DFT results

SCAN+rVV10 gives TiZrHfS6 (#146) an electron band mass of 0.70 m₀.

r2SCAN+rVV10 predicts that TiCs2TeS2 (#63) has an electron band mass of 1.10 m₀.

r2SCAN predicts that IrSr2Cs2O6 (#12) has an electron band mass of 7.20 m₀.

r2SCAN+rVV10 gives NpKRbBr6 (#163) an electron band mass of 45.00 m₀.

PBEsol predicts that H6InGaN2F6 (#8) (+1% biaxial strain in the (001) plane) has an electron band mass of 0.55 m₀.

r2SCAN predicts that Cs2NaVO4 (P21/m) has an electron band mass of 3.50 m₀.

r2SCAN predicts that AuLi4Cl3 (#221) (remark: doubtful) has an electron band mass of 0.46 m₀.

TPSS gives InTeBr (C2/m) an electron band mass of 0.47 m₀.

PBEsol gives CaSnTe2 (P4/mmm) (remark: doubtful: the gap is so narrow that the bands may be inverted) an electron band mass of 0.08 m₀.

r2SCAN+rVV10 gives BaZnCl4 (Pnna) an electron band mass of 0.51 m₀.

LDA gives AlAuTi (#216) an electron band mass of 0.61 m₀.

r2SCAN+rVV10 predicts that CuK3Rb2As2 (#194) has an electron band mass of 0.26 m₀.

r2SCAN+rVV10 predicts that MgCl2·10H2O (#12) has an electron band mass of 0.46 m₀.

r2SCAN+rVV10 predicts that ScTlP2S6 (#43) has an electron band mass of 5.30 m₀.

r2SCAN gives SnBe2SiAs4 (#82) an electron band mass of 0.34 m₀.

r2SCAN+rVV10 gives AgCuInGaTe4 (I-4) an electron band mass of 0.08 m₀.